Simulation summary

Formula	Symmetry	Case	Method	CV(298 K) from r2SCAN harmonic phonons [J/(mol K)]	experiment
Bi2MoO6	P2_1, monoclinic	-	r²SCAN+rVV10, harmonic, at constant volume	179.1	-
NaCl-type ScO	-	at: X	r²SCAN, harmonic, at constant volume	40.8	-
B20 MnSi	P213	-	r²SCAN, harmonic, at constant volume	42.8	heat capacity = 45.9 J/(mol K) (B20, 298.15 K)
Y2Th4SnSe12	C2/m, monoclinic	-	r²SCAN+rVV10, harmonic, at constant volume	458	-
V3P5	Cm, monoclinic	-	r²SCAN, harmonic, at constant volume	165.6	-
Sr3Nb2O7	P42/mnm	-	r²SCAN, harmonic, at constant volume	246	-
Sn3As4	P-43m, cubic	-	r²SCAN+rVV10, harmonic, at constant volume	166.6	-
TaMo2	I4/mmm, tetragonal	-	r²SCAN, harmonic, at constant volume	69.6	-
RuZn5	Immm, orthorhombic	element: Zn	r²SCAN, harmonic, at constant volume	142.2	-
Ag2GaTe3	Cc, monoclinic	-	r²SCAN, harmonic, at constant volume	145.8	-
ZrTaS4	Pmc2_1, orthorhombic	-	r²SCAN+rVV10, harmonic, at constant volume	133.8	-
spinel ZnIn2O4	Fd-3m	-	r²SCAN, harmonic, at constant volume	140.0	-
KCuS2	Cmcm	element: Cu	r²SCAN, harmonic, at constant volume	91.2	-
Sc2CoCuSn2	P3m1, trigonal	-	r²SCAN, harmonic, at constant volume	141.6	-
Ba15CaO4F24	Cm, monoclinic	-	r²SCAN, harmonic, at constant volume	1016	-
BaMg5Ge2	Immm	-	r²SCAN, harmonic, at constant volume	188.0	-
Ti5Ir	Cmmm	-	r²SCAN, harmonic, at constant volume	140.4	-
C11b HfPd2	-	-	r²SCAN, harmonic, at constant volume	72.6	-
Ca3Cu4Ge4	Immm, orthorhombic	-	r²SCAN+rVV10, harmonic, at constant volume	261	-
Ta16C8SbAs7	P-6m2	-	r²SCAN, harmonic, at constant volume	675	-
Lu2W3O12	R-3c	-	r²SCAN, harmonic, at constant volume	320	-
Li2TaNbO4	P-6m2, hexagonal	-	r²SCAN, harmonic, at constant volume	148.8	-
Mg2Si5O12	I222, orthorhombic	-	r²SCAN, harmonic, at constant volume	293	-
Al2GeS	I-42d, tetragonal	-	r²SCAN, harmonic, at constant volume	87.2	-